Simulation summary

Si₀.₄₇Y₀.₂₅Al₀.₁₈Ti₀.₁O₀.₉₆₈N₀.₅₄₅ glass / HSE06 (remark: a learned potential made the glass) / calculated Eg including tail states: 3.372 eV
Si₀.₉₂Al₀.₀₈O₁.₁₂₇N₀.₅₅₅ glass / HSE06 (remark: a learned potential made the glass) / calculated Eg including tail states: 4.423 eV